Simulation summary

Mg$_{4}$TeSe$_{3}$ (No. 160), temperature: 300, mass of: Mg, mass: 112.4; Boltzmann equation in r2SCAN, with Mg's mass set to 112.4; mean lattice thermal conductivity at 300 K by the Boltzmann equation in r2SCAN, with one element's mass changed: 7.73 W/(m K); lattice thermal conductivity in its best direction at 300 K by the Boltzmann equation in r2SCAN, with one element's mass changed: 8.41 W/(m K); lattice thermal conductivity in its worst direction at 300 K by the Boltzmann equation in r2SCAN, with one element's mass changed: 6.37 W/(m K); ratio of the best direction's lattice thermal conductivity to the worst's at 300 K by the Boltzmann equation in r2SCAN, with one element's mass changed: 1.32; mean lattice thermal conductivity with one isotope of each element at 300 K by the Boltzmann equation in r2SCAN, with one element's mass changed: 8.09 W/(m K); mean width of the phonons, as a share of their frequency, at 300 K by the Boltzmann equation in r2SCAN, with one element's mass changed: 1.30 %